Computed values

* Mg₆IrAg₃ (P2₁/m, monoclinic): DFT-r2SCAN DOS at EF with SOC 0.30 per eV per atom
* MgHf2Pd3 (P4/mmm): DFT-r2SCAN DOS at EF with SOC 0.63 per eV per atom
* TiPt₅Be₄ (P4/mmm, tetragonal): DFT-r2SCAN DOS at EF with SOC 0.21 per eV per atom, cohesive energy with SOC 5.38 eV per atom
* MgHf2Mo (P4/mmm): DFT-r2SCAN DOS at EF with SOC 0.71 per eV per atom
* NbNiSn (P6₃/mmc, hexagonal): DFT-r2SCAN DOS at EF with SOC 0.69 per eV per atom
* Sc2SbAs (P63/mmc): DFT-r2SCAN DOS at EF with SOC 0.18 per eV per atom
* Ba₂Pt₅Au₁₂ (R3̄m, rhombohedral): DFT-r2SCAN DOS at EF with SOC 0.43 per eV per atom
* LaAuIn (Imm2, orthorhombic): DFT-r2SCAN DOS at EF with SOC 0.43 per eV per atom
* YHI (R-3m): r²SCAN+rVV10 DOS at EF with SOC 0.11 per eV per atom
* parkerite-type Ni₃Bi₂S₂: DFT-r2SCAN DOS at EF with SOC 0.39 per eV per atom
* HfVZn₄ (F4̄3m, cubic): DFT-r2SCAN DOS at EF with SOC 0.36 per eV per atom, cohesive energy with SOC 2.99 eV per atom
* BaAu₂GaSn (I4̄m2, tetragonal): DFT-r2SCAN DOS at EF with SOC 0.44 per eV per atom